Calculated properties

We ran r2SCAN meta-GGA on Ga on La's site in amorphous LaAlO3 (mean over sites, Fermi level at the valence band's top, against α-Ga and double hcp La) (remark: the same calculation in HSE06 failed its lab check; a learned potential made the glass) and found that its formation energy E^f[X^q] at q = +1 is 4.76 eV, its formation energy E^f[X^q] at q = 0 is 4.95 eV, its formation energy E^f[X^q] at q = -1 is 8.37 eV and its formation energy E^f[X^q] at q = -2 is 11.15 eV.

We ran r2SCAN meta-GGA on Nb2MoCr (space group P4/mmm, No. 123) and found that its average Bader volume of Nb is 15.6 Å³, its average Bader volume of Mo is 17.9 Å³ and its average Bader volume of Cr is 14.5 Å³.